Within PBEsol, tetragonal SrC2 (I4/mmm) is found to have a unit cell volume (Z = 2) of 110.5 Å³.
Y₂Sc₄InGaC₂ (I4/mmm) was studied in r²SCAN, where its unit cell volume (20 atoms) equals 400.1 Å³.
Within PBEsol, Mg2Ge (P-62m) is found to have a unit cell volume of 178.6 Å³, a number of formula units Z of 3 and a volume per atom of 19.84 Å³.
RbKCu₂O₂ (Amm2) was studied in MACE-MPA-0 (machine-learned potential), where its unit cell volume (12 atoms) equals 280.1 Å³ and its volume per atom equals 23.34 Å³.
Within GFN1-xTB (tight binding), zinc-blende BAs is found to have a unit cell volume (8 atoms) of 104.5 Å³.
Within MACE-MPA-0 (machine-learned potential), HfZr₂NbO₈ (I4̄) is found to have a unit cell volume (Z = 2) of 276.1 Å³.
Within PBEsol, TiZrO₄ (C2/m) is found to have a unit cell volume of 316.7 Å³, a number of formula units Z of 4 and a volume per atom of 13.20 Å³.
δ-WN (P-6m2) was studied in LDA, where its unit cell volume equals 19.86 Å³ and its number of formula units Z equals 1.
NaScTi2O6 (R3) was studied in r²SCAN, where its unit cell volume (hexagonal axes) equals 328.3 Å³ and its number of atoms in the cell equals 30.
Within PET-OMat-S (machine-learned potential), Mg₂InPN₄ (Pmn2₁) is found to have a unit cell volume of 195.6 Å³ and a number of formula units Z of 2.
Within MACE-MPA-0 (machine-learned potential), RuCu₃ (P6̄m2) is found to have a unit cell volume (4 atoms) of 50.46 Å³.
Within r²SCAN, Rh₃Mg₂In (P4/mmm) is found to have a unit cell volume (6 atoms) of 92.00 Å³.
Within r²SCAN+rVV10, HgBeO2 (P21) is found to have a unit cell volume of 565.0 Å³, a number of formula units Z of 12 and a volume per atom of 11.77 Å³.
Within r²SCAN, Nb₄Tc₃Si (P4mm) is found to have a unit cell volume of 127.0 Å³ and a number of atoms in the cell of 8.
Within PBE, RuV₃O₈ (Cmmm) (remark: doubtful) is found to have a unit cell volume of 242.2 Å³ and a number of atoms in the cell of 24.
Within r²SCAN, LiSc₄Co₂ (R3̄m) (remark: doubtful: it relaxed to a cell whose proportions differ from the given one's by over 8%) is found to have a unit cell volume (hexagonal axes) of 374.4 Å³ and a number of formula units Z of 3.